CrNbCN (P4/mmm) by DFT-PBEsol -> theoretical band-gap energy 0.00 eV
Mg2Si (#225) by DFT-HSE06 -> theoretical band-gap energy 0.56 eV; vs experimental value: band gap = 0.77 eV (cubic)
YFI2 (P63/mmc) by r2SCAN+D3(BJ) -> theoretical band-gap energy 3.00 eV
PtSb2 (#225) by HSEsol -> theoretical band-gap energy 0.00 eV; vs experimental value: PtSb2 (pyrite, Pa-3): band gap = 0.11 eV
GeSi7 (R-3m) by DFT (LDA) -> theoretical band-gap energy 0.00 eV
N8SiTi7 (#225) by DFT-HSE06 -> theoretical band-gap energy 0.00 eV
Cr3Na3Se8U (#166) by DFT-HSE06 -> theoretical band-gap energy 1.28 eV
marcasite NaO2 by r2SCANh -> theoretical band-gap energy 2.03 eV
As2SSe2 (#166), pressurized to 2 GPa by DFT-r2SCAN -> theoretical band-gap energy 0.44 eV; vs experimental value: As2SSe2 (amorphous) at ambient pressure: optical gap = 1.62 eV (298 K, glass; edge at 15% transmission, 0.178 cm thick (absorption about 8 cm-1), optical transmission)
Pt3Si (#62), (001) surface plane, 5.5 Å thick layer by DFT-HSE06 -> theoretical band-gap energy 0.00 eV
InAl2B2N5 (Imm2) by DFT-HSE06 -> theoretical band-gap energy 3.36 eV
CsCuSe (P21/m) by DFT-r2SCAN -> theoretical band-gap energy 1.82 eV
2H-Te2W, (0001) biaxial strain, ε = +2.4% by CAM-B3LYP -> theoretical band-gap energy 3.18 eV; vs experimental value: Te2W (1T', 6-layer polytype): band gap = 0.06 eV (quantum spin Hall monolayer on bilayer graphene/6H-SiC, scanning tunneling spectroscopy)
Br2Cl6MoTl3 (#2) by DFT-HSE06 -> theoretical band-gap energy 1.36 eV
Ba3H12Ir2 (#164) by DFT-HSE06 -> theoretical band-gap energy 4.40 eV
O16P4SbV3 (#6) by DFT-HSE06 -> theoretical band-gap energy 2.81 eV
CsI5Sr2 (#63) by HSEsol -> theoretical band-gap energy 4.77 eV
BiLaO2S (#11) by DFT-r2SCAN -> theoretical band-gap energy 2.88 eV
CoIrSc2 (#225) by optPBE-vdW -> theoretical band-gap energy 0.00 eV
MnMo2V6 (#12) by DFT-r2SCAN -> theoretical band-gap energy 0.00 eV
Br6CsTiV (#5) by DFT-HSE06 -> theoretical band-gap energy 2.30 eV
Ag2NiO4Sn (#10) by r2SCAN+U -> theoretical band-gap energy 0.84 eV
AsF3IK (#2) by DFT-HSE06 -> theoretical band-gap energy 4.55 eV
BaLaO6SrTa (#8), under uniaxial strain of -1.5% in the [001] direction by sX-LDA -> theoretical band-gap energy 4.86 eV
Ba2HMg2Nd2 (#82) by r2SCAN+rVV10 (remark: 4f levels left out) -> theoretical band-gap energy 0.00 eV
BCrZr (#129), (001) surface plane, 6.7 Å thick layer by LDA (VWN) -> theoretical band-gap energy 0.00 eV
InN3Ti3 (#59) by DFT-r2SCAN -> theoretical band-gap energy 0.00 eV
H2O2Sr (#62) by HSE06+D3 -> theoretical band-gap energy 6.07 eV
CuSn2 (#62) by DFT (LDA) -> theoretical band-gap energy 0.00 eV
Ag2F8P (#164) by DFT-HSE06 -> theoretical band-gap energy 0.00 eV
O4OsRb2 (#121), (101) surface plane, 10.2 Å thick layer by DFT-r2SCAN -> theoretical band-gap energy 1.59 eV
Cl3F12In2P2Sb (#1) by r2SCAN+rVV10 -> theoretical band-gap energy 3.95 eV